HSE06 gives Ga on Al's site in amorphous HfAl2O5 (remark: this method failed its lab check; a learned potential made the glass; the carrier often lies away from the defect) a standard deviation of the (+1/0) charge transition level above the VBM across sites of 0.29 eV.
HSE06 predicts that C_O in a-Y2O3 (remark: this method failed its lab check; a learned potential made the glass) has a standard deviation of the (0/-2) charge transition level above the VBM across sites of 0.16 eV and a standard deviation of the (+1/-2) charge transition level above the VBM across sites of 0.15 eV.
HSE06 gives Eu_In in a-In2O3 (remark: this method failed its lab check; a learned potential made the glass; the carrier often lies away from the defect) a standard deviation of the (+1/0) charge transition level above the VBM across sites of 0.24 eV.
HSE06 predicts that O_i in a-TeO2 (remark: this method failed its lab check; a learned potential made the glass) has a standard deviation of the (0/-1) charge transition level above the VBM across sites of 0.15 eV, a standard deviation of the (-1/-2) charge transition level above the VBM across sites of 0.23 eV and a standard deviation of the (0/-2) charge transition level above the VBM across sites of 0.17 eV.
HSE06 predicts that Ti_Sc in a-Sc2O3 (remark: this method failed its lab check; a learned potential made the glass) has a standard deviation of the (+1/0) charge transition level above the VBM across sites of 0.19 eV and a standard deviation of the (0/-1) charge transition level above the VBM across sites of 0.18 eV.
HSE06 gives Nb_La in a-La2Si2O7 (remark: this method failed its lab check; a learned potential made the glass) a standard deviation of the (+2/+1) charge transition level above the VBM across sites of 0.15 eV, a standard deviation of the (+1/0) charge transition level above the VBM across sites of 0.19 eV and a standard deviation of the (0/-1) charge transition level above the VBM across sites of 0.25 eV.